Computed values

| Crystal | Space group | Theory | Remark | Result |
|---|---|---|---|---|
| Tl3SbBr6 | P21/c | HSE06+D3 | - | cell volume V 708.0 Å³; number of formula units Z 2 |
| InAlSc2O6 | P21/c | MACE-MPA-0+D3(BJ) (machine-learned potential) | - | conventional cell volume 212.4 Å³; number of atoms in the cell 20 |
| PdCu7 | Fm-3m | PBEsol | - | unit cell volume 377.4 Å³; number of atoms in the cell 32 |
| Au3PSe4 | Pmn21 | r2SCAN | - | cell volume V (Z = 2) 395.4 Å³ |
| Ni3MoNb2Ti6 | Cmmm | r²SCAN+rVV10 | - | unit cell volume 358.3 Å³; number of formula units Z 2 |
| SnGePb8 | R3m | PBE | - | unit-cell volume (hexagonal axes) 1232 Å³; number of formula units Z 3; volume per atom 41.06 Å³ |
| CuVO(SeO3)2 | P21/c | r²SCAN+rVV10 | - | conventional cell volume 573.3 Å³; number of atoms in the cell 44 |
| iron aluminate spinel | - | revPBE+D3 | D3 may have made this false | unit cell volume 541.0 Å³; number of atoms in the cell 56 |
| ScGaO3 | R3c | r2SCAN | - | unit cell volume (hexagonal axes) 318.0 Å³; number of atoms in the cell 30 |
| InBSb2 | P3m1 | PBEsol | - | cell volume 100.2 Å³; number of formula units Z 1; volume per atom 25.04 Å³ |
| Nb2TaC3 | Immm | MACE-MPA-0 (machine-learned potential) | - | unit-cell volume 136.2 Å³; number of formula units Z 2 |
| Sn3Pt4Sr2Si | P-4m2 | r2SCAN | - | unit-cell volume 221.0 Å³; number of atoms in the cell 10; volume per atom 22.10 Å³ |
| NbYGe | P4/nmm | PET-OMat-S (machine-learned potential) | - | volume of the unit cell (6 atoms) 128.4 Å³; volume per atom 21.39 Å³ |
| Ga2PtBa4 | R-3m | r2SCAN | - | unit cell volume (hexagonal axes) 888.9 Å³; number of formula units Z 3 |
| AgNi3 | C2/m | r2SCAN | - | unit-cell volume (8 atoms) 98.53 Å³ |
| NbHf3C4 | Pmmm | PET-OMAD-S (machine-learned potential) | - | cell volume V 95.07 Å³; number of formula units Z 1 |